First-principles data

We ran Boltzmann equation in PET-MAD, on a structure that the potential relaxed and DFT didn't on orthorhombic barium tungsten oxide (Ba₂WO₅) (space group Pnma, no. 62) (temperature: 300) and found that its mean phonon thermal conductivity κph at 300 K from the Peierls-Boltzmann equation with a learned interatomic potential is 1.70 W/(m K), its κL along the highest-κL direction (BTE, MLIP, 300 K) is 2.36 W/(m K), its lowest directional lattice thermal conductivity at 300 K from the Boltzmann transport equation with a machine-learning interatomic potential is 1.25 W/(m K), its κph anisotropy ratio (max/min, 300 K, MLFF + BTE) is 1.89, its isotopically pure mean κL at 300 K (MLIP, BTE) is 1.70 W/(m K) and its wave-like tunneling fraction of κL at 300 K from the Boltzmann transport equation with a machine learning potential is 25.24 %.